DFT results

formula  functional  conduction band offset ΔEc (positive if lower in AlP0.5625As0.4375) [eV]  valence band offset ΔEv (positive if lower in GaSb0.3125P0.6875) [eV]  computed band gap of AlP0.5625As0.4375 [eV]  computed band gap of GaSb0.3125P0.6875 [eV]
AlP0.5625As0.4375/GaSb0.3125P0.6875 interface, coherently strained to (001)-oriented GaAs  HSE06 with spin–orbit coupling  0.480  -0.927  1.902  1.456